DFT results

compound  symmetry  system  theory  result
BaGe2Te3  R-3c  -  hybrid DFT (HSE06)  calculated band gap 1.34 eV
InSb15Br48(021) surface  Cm  -  r2SCAN+rVV10  surface energy 0.18 J/m2
MgZrNi2Bi2(110) surface  I-42d  slab thickness = 4.4 Å  DFT (LDA)  surface ionization energy 4.21 eV
C11H11BrS3Si  P-1  -  r2SCAN+rVV10  energy above hull 231 meV/atom; cohesive energy 4.67 eV/atom; density 1.76 g/cm³